| Compound | Space group | Functional | Result |
|---|---|---|---|
| MnFeCoIn | F-43m | optB88-vdW | volume of the unit cell (Z = 4) 215.5 Å³ |
| BaB4O7 | Pmn21 | DFT-r2SCAN | volume of the unit cell (Z = 2) 212.9 Å³ |